Computed values

Within DFT (PBE), La2MoFeGe2 [P-4m2, tetragonal] is found to have a unit cell volume (6 atoms) of 131.8 Å³.
Within r2SCAN+rVV10, Tl2Zn3F8 [C2/m, monoclinic] is found to have a volume of the conventional unit cell (Z = 2) of 412.9 Å³.
TaSi2 [Fddd] was studied in SevenNet-0 (machine-learned potential), where its unit-cell volume (Z = 8) equals 355.5 Å³.
PbGa24Si7C8N24 [Cm] was studied in r2SCANh, where its volume of the unit cell (Z = 2) equals 1431 Å³ and its volume per atom equals 11.18 Å³.